DFT results

Task: estimate the DFT (r2SCAN) result for Sc3C2F [Immm, no. 71].
Answer: permittivity at 633 nm (ε1) 7.8 and permittivity at 633 nm (ε2) 8.5

Task: estimate the DFT (r2SCAN) result for NiPt6Ag [P4/mmm, no. 123].
Answer: log moment slope with log volume 0.87 and hydrostatic bulk modulus 235 GPa

Task: estimate the r²SCAN+rVV10 result for K3TbY2S6 [C2/m, no. 12].
Answer: volume 25.6 Å³/atom

Task: estimate the DFT (r2SCAN) result for La2Ni7Ga12 [P-6].
Answer: states at the Fermi level per eV per atom of its element (La 5d) 0.41, states at the Fermi level per eV per atom of its element (La 4f) 0.042, states at the Fermi level per eV per atom of its element (Ni 3d) 0.31, states at the Fermi level per eV per atom of its element (Ga 4s) 0.026 and states at the Fermi level per eV per atom of its element (Ga 4p) 0.17

Task: estimate the r²SCAN+rVV10 result for TlGeClF2 [P21/m, no. 11].
Answer: nearest neighbours (Ge–F) 1.83 Å, nearest neighbours (Ge–Cl) 2.42 Å and nearest neighbours (Tl–F) 2.79 Å

Q: What does DFT (r2SCAN) give for CoMnFeS4 [P4122, no. 91]?
A: The magnetisation is 0.51 T and the spin polarisation at Fermi level is -20 %.

Task: estimate the DFT (r2SCAN) result for Sc4AsS3 [Cmmm, no. 65].
Answer: field gradient Vzz (As) 0.28 ×10²¹ V/m², field gradient's asymmetry (As) 0.25, quadrupole coupling size (As) 2.12 MHz and highest NQR line (As) 1.07 MHz

Task: estimate the DFT (r2SCAN) result for YThPt6 [P4/mmm].
Answer: states at Fermi level with spin-orbit coupling 0.38 per eV per atom

Q: What does DFT (r2SCAN) give for Nb4Co2N [Fd-3m, no. 227]?
A: The volume is 13.9 Å³/atom.

Task: estimate the r²SCAN + spin-orbit coupling result for valence-band holes in Ba(SCN)Cl [P21/m, no. 11].
Answer: Seebeck coefficient at 600 K (doping 1e+18 per cm³) 781 μV/K, Seebeck coefficient at 600 K (doping 1e+19 per cm³) 583 μV/K, Seebeck coefficient at 600 K (doping 1e+20 per cm³) 386 μV/K and Seebeck coefficient at 600 K (doping 1e+21 per cm³) 196 μV/K

Q: What does HSE06 + spin-orbit coupling give for mobile electrons in AgTiVO5 [C2/c, no. 15]?
A: The highest power factor over relaxation time (300 K) is 7.7 ×10¹⁰ W/(m K² s), the highest power factor over relaxation time (600 K) is 20 ×10¹⁰ W/(m K² s) and the highest power factor over relaxation time (900 K) is 29 ×10¹⁰ W/(m K² s).

Task: estimate the r²SCAN+rVV10 with HSE06 band edges result for BaPd(010) [Cmcm]/CdAs2(110) [I4122] (remark: this method failed a lab check: a barrier's change between two metals on one substrate).
Answer: electron barrier 0.0241 eV and hole barrier 0.885 eV

Task: estimate the r²SCAN+U result for Ag3MnF8 [R-3, no. 148].
Answer: mean Bader basin volume (Ag) 17.4 Å³, mean Bader basin volume (Mn) 6.3 Å³ and mean Bader basin volume (F) 12.9 Å³

Task: estimate the DFT (r2SCAN) result for CsRbLi3Br5 [Cm].
Answer: lowest optical phonon at the zone centre (negative if imaginary) 33.46 cm⁻¹

Task: estimate the DFT (r2SCAN) result for the (310) SO3 surface [I-42d, no. 122].
Answer: surface energy 0.02 J/m2

Task: estimate the r²SCAN with HSE06 band edges result for a Co substitutional on Al (Co(Al)) in AgCd2AlO4 [I-42m, no. 121].
Answer: transition level above valence band (+1/0) 1.16 eV and transition level below conduction band (+1/0) 0.20 eV

Q: What does r²SCAN+rVV10 give for Zr2NbTe4 [C2/m, no. 12]?
A: The states at Fermi level with spin-orbit coupling is 0.38 per eV per atom.

Q: What does r²SCAN + spin-orbit coupling give for La2ZnPdO6 [P21/c, no. 14]?
A: The undoped conductivity over relaxation time (best conducting, 900 K) is 0.00052 ×10¹⁸ per Ω m s, the undoped conductivity over relaxation time (second, 900 K) is 0.00045 ×10¹⁸ per Ω m s and the undoped conductivity over relaxation time (third, 900 K) is 0.00043 ×10¹⁸ per Ω m s.

In experiments on AlN (P63mc), the refractive index is 2.11 (hexagonal, at 589 nm, in the basal plane) and the refractive index is 2.16 (wurtzite, at 1550 nm, along c).
Q: What does DFT (r2SCAN) give for AlN?
A: The refractive indices for light polarised (across c) is 2.034 and the refractive indices for light polarised (along c) is 2.081.

Q: What does r²SCAN+rVV10 give for LaInGeSe4 [P21]?
A: The volume is 28.4 Å³/atom.

Task: estimate the DFT (r2SCAN) result for Pb2WO5 [C2/m, no. 12].
Answer: shear modulus 16.2 GPa, Young's modulus 42.1 GPa, Poisson ratio 0.30, density 7.98 g/cm³, hydrostatic bulk modulus 33.5 GPa and universal anisotropy index 2.1

Task: estimate the r²SCAN shifted to the HSE06 gap result for Ca2InAlF8 [P2/m].
Answer: onset of direct absorption at 1 per μm 3.58 eV, calculated onset above band gap 0.45 eV, onset of direct absorption at 10 per μm 3.64 eV, direct absorption at 589 nm 0.00 per μm and efficiency of an ideal solar cell 0.5 μm thick by direct absorption 0.8 %

Q: What does DFT (r2SCAN) give for Au2AgGa [P4/mmm, no. 123]?
A: The mean Bader basin volume (Au) is 19.8 Å³, the mean Bader basin volume (Ag) is 15.3 Å³ and the mean Bader basin volume (Ga) is 13.5 Å³.

Q: What does DFT (r2SCAN) give for Li2AgSn [F-43m]?
A: The reflectance (450 nm) is 28 %, the reflectance (550 nm) is 11 %, the reflectance (633 nm) is 80 % and the reflectance (650 nm) is 83 %.

Q: What does SCAN+rVV10 give for ordered Ta0.5Nb0.5Co5 [C2/m, no. 12]?
A: The magnetic moment is 1.10 μB/atom.

Task: estimate the PET-OMAD-S (machine-learned potential) result for TiW3B4 [Pmm2, no. 25].
Answer: lowest optical phonon at the zone centre (negative if imaginary) 119.5 cm⁻¹

Task: estimate the r²SCAN+rVV10 result for amorphous Si61La39 oxynitride with 17% N (remark: a learned potential made the glass).
Answer: mean Born charge (La) 4.01 e, mean Born charge (N) -2.38 e, mean Born charge (O) -2.06 e and mean Born charge (Si) 3.20 e

Task: estimate the DFT (r2SCAN) result for YScIrO6 [P-31c, no. 163].
Answer: volume 12.7 Å³/atom

Task: estimate the DFT (r2SCAN) result for Sc3ZnAl3Si2 [P-62m, no. 189].
Answer: electrons per atom (filled shells, Si 3p) 3.2 and band centre from the Fermi level (filled shells, Si 3p) -3.33 eV

Q: What does r²SCAN+rVV10 give for Tl3La2MnS6 [C2/m, no. 12]?
A: The formation energy is -1.35 eV/atom.

Q: What does DFT (r2SCAN) give for Y2Cu4AuGa3 [P-4m2, no. 115]?
A: The nearest neighbours (Cu–Ga) is 2.35 Å, the nearest neighbours (Cu–Au) is 2.54 Å and the nearest neighbours (Y–Cu) is 3.10 Å.

Q: What does DFT (r2SCAN) give for PdU2S4 [Fdd2, no. 43]?
A: The electrons per atom (filled shells, Pd 4d) is 9.1, the band centre from the valence band top (filled shells, Pd 4d) is -2.62 eV, the electrons per atom (filled shells, U 6d) is 2.4, the electrons per atom (filled shells, U 5f) is 2.9, the band centre from the valence band top (filled shells, U 5f) is -1.07 eV and the electrons per atom (filled shells, S 3p) is 4.4.